PET-OMat-S (machine-learned potential) run on tetragonal Mg-Sc-Ru compound Mg₃Sc₂Ru (space group P4/mmm, No. 123) finished: unit cell volume = 127.2 Å³, number of atoms in the cell = 6
r2SCAN meta-GGA run on PrNi3 (space group R-3m) finished: unit cell volume (hexagonal axes) = 539.3 Å³, number of formula units Z = 9, volume per atom = 14.98 Å³